Within r2SCAN, La3Pd8Zn3 in C2/m, no. 12 is found to have a formation energy relative to the convex hull of 45 meV per atom, a cohesive energy of the solid of 4.25 eV atom⁻¹, a D(E_F) of 0.51 per eV per atom, a bare Sommerfeld coefficient of 16.9 mJ/(mol K²) and a mass per unit volume of 9.11 g/cm^3.